Within r²SCAN+rVV10, triclinic CdICl₂ [P-1] is found to have a mean electron effective mass of 0.64 m_e.